Compound & Symmetry & Theory & Result \\
\hline
AgIn3La2 & P3m1, no. 156 & PET-OMAD-S (machine-learned potential) & unit cell volume (Z = 1) 158.7 Å³; volume per atom 26.45 Å³ \\
Nb2O5 & Pbam & DFT (r2SCAN) & volume of the unit cell 240.6 Å³; number of formula units Z 2 \\
aluminogermanate sodalite Al3Ge3INa4O12 & - & DFT (r2SCAN) & unit-cell volume 771.9 Å³; number of formula units Z 2; volume per atom 16.78 Å³ \\
BaLi2Pb3 & P6/mmm, no. 191 & DFT (PBEsol) & unit-cell volume (6 atoms) 165.7 Å³ \\